r2SCAN gives Ca3La2Si4 [P2_1/c] a d_NN(Si–Si) of 2.44 Å, a d_NN(Ca–Si) of 2.99 Å and a d_NN(La–Si) of 3.16 Å.
r²SCAN+rVV10 predicts that C26H24CuF2N4O8 [P-1] has a d_NN(H–O) of 0.98 Å, a d_NN(N–H) of 1.01 Å, a d_NN(H–C) of 1.08 Å, a d_NN(C–O) of 1.24 Å, a d_NN(N–C) of 1.33 Å and a d_NN(C–F) of 1.35 Å.
r²SCAN+rVV10 predicts that PbGe2Cl6 [C2/c] has a d_NN(Ge–Cl) of 2.31 Å and a d_NN(Pb–Cl) of 2.73 Å.
r2SCAN predicts that MgZrAuZn [F-43m] has a d_NN(Mg–Au) of 2.86 Å, a d_NN(Mg–Zn) of 2.86 Å and a d_NN(Zr–Au) of 2.86 Å.